DFT results

O2SrZn (R-3m) by PBEsol+U => cell volume (hexagonal axes) 217.8 Å³, number of formula units Z 3, volume per atom 18.15 Å³
Co2Hf2N5Nb (R-3m) by r2SCAN meta-GGA => cell volume (hexagonal axes, 30 atoms) 341.1 Å³, volume per atom 11.37 Å³
C2Cl2Nb4S (R3m) by r2SCAN+rVV10 => cell volume (hexagonal axes, 27 atoms) 416.3 Å³
Sc3Zr3MnSb2 (P-62m) by r2SCAN meta-GGA => cell volume 203.8 Å³, number of atoms in the cell 9, volume per atom 22.64 Å³
Ir2Ru (P-3m1) by DFT (PBEsol) => cell volume (Z = 1) 41.50 Å³
BaMgAg2Al2 (P-3m1) by HSE06 hybrid DFT => cell volume 146.3 Å³, number of formula units Z 1
Li2N5Ti2V (C2) by r2SCAN meta-GGA => cell volume 185.0 Å³, number of atoms in the cell 20, volume per atom 9.250 Å³
Ag2CdGeS3Se (Cm) by r2SCAN meta-GGA => cell volume 380.4 Å³, number of formula units Z 2
Sn3GeO8 (Immm) by HSE06 hybrid DFT => cell volume 271.7 Å³, number of formula units Z 2
C14 TiCr2 (P63/mmc) by CHGNet 0.3.0 (machine-learned potential) => cell volume (12 atoms) 162.1 Å³
AsCs5S4 (Cmc2_1) by HSE06+D3 => cell volume (Z = 4) 1456 Å³
ScCuGa5 (P4/mmm) by r2SCAN meta-GGA => cell volume (Z = 1) 116.5 Å³
Re4ScTi (F-43m) by r2SCAN+rVV10 => cell volume 396.4 Å³, number of formula units Z 4, volume per atom 16.52 Å³
NbMoRu2Co2 (Cm) by r2SCAN meta-GGA => cell volume 321.0 Å³, number of atoms in the cell 24, volume per atom 13.38 Å³
Ba5NiO15V4 (Cmmm) by PBE+U => cell volume (50 atoms) 644.0 Å³
KBiNb2O6 (P4/mmm) by SevenNet-l3i5 (machine-learned potential) => cell volume (Z = 1) 135.8 Å³
MnSe (P63/mmc) by r2SCAN meta-GGA => cell volume (8 atoms) 158.7 Å³, volume per atom 19.84 Å³
Ba3Cu6Mn4O8S6Sr3 (P1) by r2SCAN+U => cell volume (30 atoms) 495.6 Å³
CN3Nb2Ta2 (P-6m2) by DFT (PBE) => cell volume (Z = 1) 88.78 Å³, volume per atom 11.10 Å³
CrO6Sr4 (R-3c) by r2SCAN meta-GGA => cell volume (hexagonal axes, 66 atoms) 954.4 Å³
Ag5Ir (Cmmm) by HSEsol => cell volume 194.2 Å³, number of formula units Z 2, volume per atom 16.18 Å³
Bi3LuO6 (Ia-3) by r2SCAN meta-GGA => cell volume (Z = 8) 1300 Å³
O4ScTa (I4_1md) by r2SCAN meta-GGA => cell volume (24 atoms) 284.6 Å³
CaF2-type In2Pt by PET-OMat-S (machine-learned potential) => cell volume 270.5 Å³, number of formula units Z 4